First-principles data

1. trigonal PuCl2 [P-3m1]: r2SCAN+rVV10 layer exfoliation energy 14.4 meV/Å^2, exfoliation energy 58 meV atom⁻¹, monolayer ionization potential 4.57 eV